Formula, Space group, Theory, Remark, Result
In3GaSb2As2, R3m, DFT (PBE), -, cell volume V (hexagonal axes) 1512 Å³; number of formula units Z 6
Zn2SSe, P-4m2, DFT (PBE), -, unit cell volume 89.19 Å³; number of formula units Z 1
NaHg2, P6/mmm, DFT (PBE), -, volume of the unit cell (3 atoms) 77.39 Å³
MgCu2SnS4, P-42m, MACE-MPA-0 (machine-learned potential), -, cell volume (Z = 1) 168.9 Å³
C2 Ge1 Si7, R3m, GFN1-xTB (tight binding), -, conventional cell volume (hexagonal axes) 528.2 Å³; number of formula units Z 3; volume per atom 17.61 Å³
Cu5 La2 Pd5, Pmmm, r2SCAN meta-GGA, -, cell volume (Z = 1) 202.7 Å³; volume per atom 16.89 Å³
In1 Sb1 Te1 Zn1, Pmn2_1, r²SCAN+rVV10, -, cell volume V (8 atoms) 251.0 Å³
F4 Ga2 O1, P-1, r2SCAN meta-GGA, -, unit cell volume (14 atoms) 149.9 Å³
Al4 Cu2 Ir1, Cmmm, PET-OMAD-S (machine-learned potential), -, unit-cell volume 199.7 Å³; number of formula units Z 2; volume per atom 14.27 Å³
Ca1 Ga1 Mn1, P4/nmm, r2SCAN meta-GGA, -, conventional cell volume 135.3 Å³; number of atoms in the cell 6
NbN, Pm-3m, PET-OMAD-S (machine-learned potential), -, unit cell volume (Z = 3) 75.12 Å³
BiGaO3, Pcca, r2SCAN meta-GGA, -, cell volume V 278.4 Å³; number of formula units Z 4
Cd1 Te2 Zn1, P3m1, DFT (PBE), -, unit cell volume 131.3 Å³; number of formula units Z 1; volume per atom 32.83 Å³
Hf1 P2 Ti1, P-3m1, r2SCAN meta-GGA, -, unit cell volume 134.1 Å³; number of formula units Z 2; volume per atom 16.76 Å³
B2 MnRh, -, DFT (PBE), -, conventional cell volume 27.89 Å³; number of atoms in the cell 2
Ge1 Si2 Sn1, P3m1, PET-MAD-S 1.6 (machine-learned potential), -, conventional cell volume 97.46 Å³; number of formula units Z 1
Ca2Mn2Bi6O13, Pm, PBE+U, -, cell volume 372.4 Å³; number of formula units Z 1
Cs2RbSbF6, Fm-3m, HSE06 hybrid DFT, -, conventional cell volume 932.7 Å³; number of formula units Z 4; volume per atom 23.32 Å³
Au1 In1 Ni1 Sn1, P3m1, DFT-LDA, -, volume of the unit cell (4 atoms) 74.78 Å³
B2 Fe5 Ga1, I4/mcm, r2SCAN meta-GGA, -, unit cell volume (32 atoms) 329.0 Å³; volume per atom 10.28 Å³
SrScPt2Ga2, P-3m1, optB88-vdW, -, unit cell volume 125.7 Å³; number of atoms in the cell 6; volume per atom 20.96 Å³
Ge2 Li1 Na1, Imm2, DFT (PBE), -, conventional cell volume (8 atoms) 218.6 Å³
Ga5 In1 Te6, Cm, r²SCAN+D3(BJ), -, cell volume 753.1 Å³; number of formula units Z 2
Ca1 Li2 Sn2 Y1, P-3m1, r2SCAN meta-GGA, -, unit cell volume 146.4 Å³; number of formula units Z 1; volume per atom 24.39 Å³
Pt3 S6 Se4 Ti2, P3m1, r²SCAN+D3(BJ), -, unit cell volume 301.3 Å³; number of atoms in the cell 15; volume per atom 20.09 Å³
Ga3 Ge2, C2/m, r2SCAN meta-GGA, -, unit cell volume (Z = 32) 3339 Å³
I6 Sn1 Sr2, C2/m, DFT-LDA, -, conventional cell volume (18 atoms) 724.7 Å³
ZnBeS2, Pmc21, r2SCAN meta-GGA, -, volume of the conventional unit cell (8 atoms) 135.0 Å³
Co1 Cu1 O8 S2, P2_1/c, r²SCAN+U, -, volume of the unit cell 276.0 Å³; number of formula units Z 2
Cu2 Pd1 Pt3, P-3m1, r2SCAN meta-GGA, -, unit-cell volume (6 atoms) 84.72 Å³
Au1 C2 N3, Cmcm, DFT-LDA, doubtful: it relaxed to a cell whose proportions differ from the given one's by over 8%, cell volume (Z = 4) 305.5 Å³
Cu1 La4 O1 P4, Cm, r²SCAN+rVV10, -, cell volume V 1866 Å³; number of atoms in the cell 80